* IrY3 (space group #62): r2SCAN cell volume (16 atoms) 435.0 Å³
* VTi5C3N3 (space group #12): r2SCAN cell volume (Z = 2) 230.4 Å³
* Mn5BaSb4 (space group #119): r2SCAN+rVV10 cell volume (20 atoms) 527.8 Å³
* Ni2PdPt (space group #166): EAM (force field) cell volume (hexagonal axes, Z = 3) 154.6 Å³
* Cs4Pd2Te3Se (space group Pm): PBEsol cell volume 352.4 Å³, number of formula units Z 1
* MoW3Ge2Si6 (space group #12): PBE cell volume 338.2 Å³, number of formula units Z 2, volume per atom 14.09 Å³
* Be2B2O5 (space group #5): r2SCAN cell volume 127.8 Å³, number of atoms in the cell 18
* Al4NPAs2 (space group #115): SCAN cell volume 146.3 Å³, number of formula units Z 1
* MnZnF4 (space group Cmmm): PBE cell volume 154.8 Å³, number of atoms in the cell 12, volume per atom 12.90 Å³
* BiGaSe2Te (space group #156): r2SCAN+D3(BJ) cell volume 134.3 Å³, number of atoms in the cell 5, volume per atom 26.85 Å³
* IrCo3Si4 (space group Pm): LDA cell volume 94.07 Å³, number of formula units Z 1, volume per atom 11.76 Å³
* Na2TaNbP4 (space group C2/m): PBE cell volume 307.8 Å³, number of atoms in the cell 16